Calculated properties

Q: What does GGA-PBEsol give for Sn2Si3C4Ge [P3m1] (uniaxial [11-20] strain of +0.5%)?
A: The lowest optical phonon frequency at Γ (imaginary shown as negative) is 67.96 1/cm.

Task: estimate the MACE-MPA-0 (machine-learned potential) result for the titanium carbide Ti4C5 [I4/m] (using the Ti4O5 cell parameters).
Answer: lowest optical phonon frequency at Γ (imaginary shown as negative) 266.2 1/cm

Q: What does PET-MAD-S 1.6 (machine-learned potential) give for the lanthanum silver zinc antimonide LaAgZnSb2 [P3m1]?
A: The lowest optical phonon frequency at Γ (imaginary shown as negative) is 49.35 1/cm.

Q: What does r²SCAN give for the scandium molybdenum nitride ScMoN3 [Cmcm]?
A: The lowest optical phonon frequency at Γ (imaginary shown as negative) is 81.30 1/cm, the average lattice thermal conductivity at 300 K is 10.13 W m⁻¹ K⁻¹ and the orientation-averaged phonon thermal conductivity at 300 K for isotopically pure material is 10.28 W m⁻¹ K⁻¹.

Task: estimate the GGA-PBEsol result for CoAl7 intermetallic [P2/m].
Answer: lowest optical phonon frequency at Γ (imaginary shown as negative) 85.41 1/cm, electron-phonon coupling strength λ 0.524 and electron mean free path λ (300 K) 8.118 nm

Task: estimate the SevenNet-0 (machine-learned potential) result for the barium lutetium iron oxide Ba2LuFeO6 [Fm-3m] (remark: not the ground state).
Answer: lowest optical phonon frequency at Γ (imaginary shown as negative) 106.9 1/cm

Q: What does rVV10 give for GaCl [C2/m] (+2.4% shear strain between [100] and [010]) (remark: doubtful: it relaxed to a cell whose proportions differ from the given one's by over 8%)?
A: The lowest optical phonon frequency at Γ (imaginary shown as negative) is 50.51 1/cm.

Q: What does r²SCAN give for CsAlSeS [Ama2]?
A: The lowest optical phonon frequency at Γ (imaginary shown as negative) is 28.40 1/cm, the one-third of the trace of the high-frequency dielectric tensor is 3.176 and the direction-averaged n(0) is 1.782.

Task: estimate the HSE result for CsIO3 [R3m] (using the RbIO3 cell parameters).
Answer: lowest optical phonon frequency at Γ (imaginary shown as negative) 85.76 1/cm

Task: estimate the rVV10 result for Cu2TeCl6 [R-3].
Answer: lowest optical phonon frequency at Γ (imaginary shown as negative) 56.44 1/cm

Q: What does vdW-DF3-opt2 give for WZ InAs?
A: The lowest optical phonon frequency at Γ (imaginary shown as negative) is 36.57 1/cm.

Q: What does r²SCAN give for the scandium copper oxide Sc3CuO6 [P-1] ((010) biaxial strain, ε = +1.5%)?
A: The lowest optical phonon frequency at Γ (imaginary shown as negative) is 157.1 1/cm.